Compound, Symmetry, Theory, Lowest optical phonon at the zone centre (negative if imaginary) [cm⁻¹], Mean linear thermal expansion coefficient at 300 K [10⁻⁶/K], Mean Grüneisen parameter at 300 K, Heat capacity at constant pressure at 300 K [J/(mol K)], Entropy at 298.15 K [J/(mol K)]
Cu3Ge, Pm-3m, GGA-PBEsol, 138.2, 17.39, 2.425, 99.80, 141.32